## rhombohedral V2CoC [R3m, #160], lattice parameters set to V2IrC values
MS2 results
remark: doubtful
total magnetic moment per atom: 0.26 μB per atom

## trigonal NiHfTeO6 [P-31c, #163]
r2SCAN+U results
total magnetic moment per atom: 0.00 μB per atom